Task: estimate the SevenNet-l3i5 (machine-learned potential) result for Cd2SSe in R-3m, #166.
Answer: cell volume V (hexagonal axes) 267.4 Å³ and number of formula units Z 3

Q: What does PBEsol give for Ca6MoWO12 in R-3, #148?
A: The conventional cell volume (hexagonal axes) is 823.2 Å³ and the number of formula units Z is 3.